Computed values

Q: What does DFT (r2SCAN) give for Cr₃Hf₂V (space group R3̄m)?
A: The cell volume per atom is 15.5 A^3/atom.

Task: estimate the r²SCAN+SOC result for PbSSeSn (space group R3m) (at 0.5 GPa) (remark: doubtful: the gap is so narrow that the bands may be crossed or inverted).
Answer: calculated energy band gap 0.09 eV

Task: estimate the DFT (r2SCAN) result for CuIn₂Sc₆ (space group P6̄2m).
Answer: electric field gradient V_zz at Cu 6.00 ×10²¹ V/m², Cu quadrupolar asymmetry parameter η_Q 0.00, Cu quadrupolar coupling magnitude 31.9 MHz, highest zero-field quadrupole resonance frequency of the Cu nuclei 16.0 MHz, electric field gradient V_zz at In 18.2 ×10²¹ V/m² and In quadrupolar asymmetry parameter η_Q 0.00

Q: What does DFT (r2SCAN) give for the (100) surface of Co3ZnGa2 (space group P4/mmm) (ending in 3 Co over ZnGa2)?
A: The E_vac − E_F is 4.46 eV.

Task: estimate the DFT (r2SCAN) result for Na₂Cd(SeO₄)₂·2H₂O (space group P2₁/c).
Answer: formation energy -1.21 eV/atom

Q: What does DFT (r2SCAN) give for TiTaSi2Sb2 (space group P4mm)?
A: The Drude plasma frequency is 3.09 eV, the square root of the mean-square Fermi velocity is 4.78 ×10⁵ m/s, the bulk resistivity × electron mean free path is 25.6 ×10⁻¹⁶ Ω m², the lowest plasma frequency ω_p is 1.95 eV, the largest principal plasma frequency is 3.52 eV and the ρλ along the most favorable axis is 20.1 ×10⁻¹⁶ Ω m².

Q: What does r²SCAN+U give for FeRhF6 (space group R-3) (at 300 K)?
A: The phononic part of the thermal conductivity is 14 W/m-K, the lattice contribution to thermal conductivity in the isotopically pure limit is 14 W/m-K, the lattice thermal conductivity κ_L for 100 nm grains is 9.2 W/m-K, the thermal diffusivity of the lattice is 4.9 mm²/s, the heat capacity at constant volume (C_v) is 2.78 MJ/(m³ K) and the heat-capacity-weighted anharmonic linewidth (% of frequency) is 1.9.

Task: estimate the DFT (r2SCAN) result for GaNiY (101) (space group Pnma) (terminated by Y over YNi).
Answer: direction-averaged surface stress (tensile positive) 0.9 N/m

Task: estimate the DFT (r2SCAN) result for NaTcF5 (space group C2/c).
Answer: maximum local spin magnetic moment μ_spin within a sphere 1.66 μ_B, average spin splitting within 1 eV below the valence band maximum 0.013 eV, mean spin splitting ⟨ΔE_s⟩ of the empty bands (lowest 1 eV) 0.009 eV and energy of the lowest competing magnetic order relative to the lowest altermagnetic order 0.0 meV per magnetic atom

Q: What does r²SCAN+rVV10 give for CaSb₂Zn (space group I4/mmm)?
A: The d_NN(Zn–Sb) is 2.75 Å, the Sb–Sb nearest-neighbor distance is 3.04 Å and the d_NN(Ca–Sb) is 3.29 Å.

Q: What does DFT (r2SCAN) give for CrO₆SeTl (space group P312)?
A: The Se 4p orbital occupancy per atom is 1.5, the centre of gravity of the occupied Se 4p states with respect to the Fermi energy is -7.54 eV, the O 2p orbital occupancy per atom is 4.8 and the centre of gravity of the occupied O 2p states with respect to the Fermi energy is -3.93 eV.

Q: What does r²SCAN+rVV10 and HSE06 give for gadolinium oxide bromide (GdOBr) (space group P4/nmm)?
A: The ε(0) is 12.2.

Task: estimate the DFT (PBEsol) result for Si substituting for Al in Ti2Pd9Al (space group P4/mmm) (1 in 4).
Answer: energy of substitution 0.75 eV

Q: What does DFT (r2SCAN) give for RhSnZr (space group P6̄2m)?
A: The N(E_F) with SOC is 0.22 per eV per atom.

Task: estimate the DFT (r2SCAN) result for Ba₃CdO₆Ru (space group R3̄c).
Answer: ⟨q_Bader⟩(Ba) 1.54 e, ⟨q_Bader⟩(Cd) 1.17 e, ⟨q_Bader⟩(Ru) 1.74 e and ⟨q_Bader⟩(O) -1.26 e

Task: estimate the DFT (r2SCAN) result for MnMoNb₂ (space group Pmma).
Answer: electric field gradient V_zz at Mo -2.17 ×10²¹ V/m², Mo quadrupolar asymmetry parameter η_Q 0.97, Mo quadrupolar coupling magnitude 1.15 MHz, highest zero-field quadrupole resonance frequency of the Mo nuclei 0.307 MHz, electric field gradient V_zz at Mn -1.05 ×10²¹ V/m² and Mn quadrupolar asymmetry parameter η_Q 0.08

Task: estimate the DFT (r2SCAN) result for Ni20Cd9 (space group P321).
Answer: formation energy 0.07 eV/atom

Q: What does DFT (r2SCAN) give for MgS₃Zn₂ (100) (space group Imm2) (terminated by MgS3Zn2 over MgS3Zn2)?
A: The surface energy is 0.58 J m-2.

Task: estimate the DFT (r2SCAN) result for Ba₃Cu₂Ga₉ (space group Immm).
Answer: electric field gradient V_zz at Cu 1.23 ×10²¹ V/m², Cu quadrupolar asymmetry parameter η_Q 0.76, Cu quadrupolar coupling magnitude 6.52 MHz and highest zero-field quadrupole resonance frequency of the Cu nuclei 3.56 MHz

Task: estimate the DFT (r2SCAN) result for As₃CS₃Sc₈ (space group R3̄m).
Answer: Sc 3d PDOS at E_F (states/eV/Sc atom) 0.87, C 2p PDOS at E_F (states/eV/C atom) 0.031, As 4s PDOS at E_F (states/eV/As atom) 0.004, As 4p PDOS at E_F (states/eV/As atom) 0.093 and S 3p PDOS at E_F (states/eV/S atom) 0.060

Q: What does DFT (r2SCAN) give for a neutral Si vacancy (site 7 of 7) in Si7C3Ge4 (space group Cm) (42-atom cell)?
A: The maximum host-atom displacement Δr_max is 0.458 Å.

Q: What does DFT (r2SCAN) give for AuPd₂Sr₆ (space group P3̄1m)?
A: The ε″ (interband, 0.5 eV) is 48, the ε″ (interband, 0.75 eV) is 39, the ε″ (interband, 1 eV) is 30, the ε″ (interband, 1.25 eV) is 22, the ε″ (interband, 1.5 eV) is 19 and the ε″ (interband, 2 eV) is 8.8.

Q: What does DFT (r2SCAN) give for the (100) surface of K2CdSiTe4 (space group I-42m) (12.7 Å film)?
A: The surface ionisation energy is 5.50 eV.

Task: estimate the r²SCAN+rVV10 result for C₃H₈ClNO₂ (space group P2₁/c).
Answer: formation energy -0.55 eV/atom

Q: What does r²SCAN with spin–orbit coupling give for conduction-band electrons in α-Al₂BaGe₂ (remark: The undoped crystal's own electrons and holes change the coefficient by 10 μV/K or more up to 10²⁰ per cm³ at 300 K, up to 10²⁰ at 600 K and up to 10²⁰ at 900 K, and the second set's often at heavier doping and lower temperature too. Those values hang on the overlap, and on giving electrons and holes the same relaxation time. r2SCAN can close a real gap. HSE06 gives these bands no gap)?
A: The thermoelectric power at room temperature and a carrier density of 1e+18 cm⁻³ is -8 uV/K, the thermoelectric power at room temperature and a carrier density of 1e+19 cm⁻³ is -11 uV/K, the thermoelectric power at room temperature and a carrier density of 1e+20 cm⁻³ is -42 uV/K and the thermoelectric power at room temperature and a carrier density of 1e+21 cm⁻³ is -17 uV/K.

Task: estimate the r²SCAN with HSE06 band edges result for F on O's site in ZnPt3O6 (space group Cmmm) (site 4j at 0 0.15 0.5) (remark: further charges may be stable).
Answer: FWHM at room temperature of the luminescence from electron capture by a centre of charge +1 0.30 eV

Task: estimate the r²SCAN with HSE06 band edges result for an Al₃Pd gate electrode on a-HfO₂ (remark: a learned potential made the glass; doubtful).
Answer: Schottky barrier height for holes 4.398 eV

Task: estimate the DFT (r2SCAN) result for N₈O₆P₆Yb₃ (space group P3̄) (at 300 K).
Answer: phononic part of the thermal conductivity for heat flow along the crystallographic a axis 1.8 W/m-K, phonon thermal conductivity along b 1.8 W/m-K and c-axis lattice thermal conductivity 0.64 W/m-K

Task: estimate the r²SCAN with spin–orbit coupling result for conduction-band electrons in Al₇N₈Y (space group Cm).
Answer: maximum power factor per unit relaxation time (PF/τ) at room temperature 2.2 ×10¹⁰ W/(m K² s), maximum power factor per unit relaxation time (PF/τ) at 600 K 6.2 ×10¹⁰ W/(m K² s) and maximum power factor per unit relaxation time (PF/τ) at 900 K 11 ×10¹⁰ W/(m K² s)

Task: estimate the DFT (PBEsol) result for GeLa₃Te₂ (space group P3̄m1).
Answer: density of states within about 0.2 eV of the Fermi energy 0.408 states/eV per atom, Hill shear modulus 31.05 GPa, modulus of elasticity (Hill average) 79.25 GPa, elastic constant C11 101.4 GPa, elastic constant C12 30.68 GPa and elastic constant C13 47.22 GPa

Q: What does DFT (r2SCAN) give for AlLa₂Mg (space group P4/mmm)?
A: The width of the hyperbolic region is 0.00 eV and the mean imaginary part of the interband dielectric function from 800 to 2500 nm is 38.

Q: What does r²SCAN+rVV10 give for ordered CaTe₀.₇₅Se₀.₂₅ (space group Cmmm)?
A: The pressure coefficient of the band gap dE_g/dP is -64.0 meV/GPa, the calculated volume deformation potential of the band gap a_V is 2.82 eV, the calculated direct band gap deformation potential ∂E_g,dir/∂ln V is 2.82 eV and the bulk modulus (K) is 44.1 GPa.